crystal  symmetry  theory  remark  result
MgGeF₄  Pmn2₁, no. 31  LDA  -  conventional cell volume (12 atoms) 130.3 Å³
Ni₃Cu₃Sn₂  R3̄m, no. 166  r²SCAN  -  conventional cell volume (hexagonal axes) 318.2 Å³; number of formula units Z 3
Ba3Bi2O6  I4/mmm  MACE-MPA-0 (machine-learned potential)  -  conventional cell volume (22 atoms) 439.1 Å³
Ir₂PtGa₃  P4/mmm, no. 123  MS-PBEl  doubtful: the cell isn't fully relaxed  conventional cell volume (6 atoms) 84.74 Å³
inverse perovskite LiBaF₃  -  MS2  -  conventional cell volume (Z = 1) 63.32 Å³; volume per atom 12.66 Å³
NbF₅  C2/m, no. 12  PET-OMat (a learned potential that was trained on PBE), at its own relaxed structure and not DFT's  -  conventional cell volume 820.3 Å³; number of atoms in the cell 48
YAl  Pm3̄m, no. 221  PET-OMAD-S (machine-learned potential)  -  conventional cell volume 45.25 Å³; number of formula units Z 1
Zn₂HfSiO₆  R3, no. 146  GGA-PBE  -  conventional cell volume (hexagonal axes) 317.1 Å³; number of atoms in the cell 30; volume per atom 10.57 Å³
monoclinic NaSbS2  C2/c  HSEsol  -  conventional cell volume 377.1 Å³; number of formula units Z 4
W₄Rh₅Zn  P4/mmm, no. 123  GGA-PBEsol  -  conventional cell volume (10 atoms) 141.9 Å³
Ba2ZnWO6  Fm-3m  GGA-PBEsol  -  conventional cell volume (40 atoms) 529.3 Å³
LaCoNi₄  Cmmm, no. 65  r²SCAN  -  conventional cell volume 170.6 Å³; number of atoms in the cell 12
HfSn₃O₅  Pca2₁, no. 29  r2SCAN+rVV10  -  conventional cell volume 1167 Å³; number of atoms in the cell 72
FeSO₄  Pnma, no. 62  MACE-MPA-0 (machine-learned potential)  -  conventional cell volume (Z = 4) 300.5 Å³
BSi2P  I-42d  GGA-PBEsol  -  conventional cell volume 241.5 Å³; number of formula units Z 4
WNbSe₄  P6̄m2, no. 187  rev-vdW-DF2  -  conventional cell volume (Z = 1) 127.4 Å³; volume per atom 21.23 Å³
Sc₂BiAlO₆  R3, no. 146  GGA-PBEsol  -  conventional cell volume (hexagonal axes) 344.9 Å³; number of formula units Z 3; volume per atom 11.50 Å³
Sc2TaRu3  Cmmm  r²SCAN  -  conventional cell volume 192.7 Å³; number of atoms in the cell 12
Fe₁₂ZnInGe₂  I4/mmm, no. 139  GGA-PBEsol  -  conventional cell volume (32 atoms) 383.3 Å³
Al₂ZnSnN₄  Pm, no. 6  r²SCAN  -  conventional cell volume (Z = 1) 95.41 Å³; volume per atom 11.93 Å³
ordered Ga₀.₈Al₀.₂As  I4̄, no. 82  PET-MAD-S 1.6+D3(BJ) (machine-learned potential)  -  conventional cell volume 449.4 Å³; number of atoms in the cell 20
NiCd₄  I4/mmm, no. 139  GGA-PBE  -  conventional cell volume 227.7 Å³; number of atoms in the cell 10
MgK2SiSe4  I-42m  r²SCAN  -  conventional cell volume 502.9 Å³; number of atoms in the cell 16
CaRh2Ge2  I4/mmm  LDA  -  conventional cell volume 170.5 Å³; number of formula units Z 2; volume per atom 17.05 Å³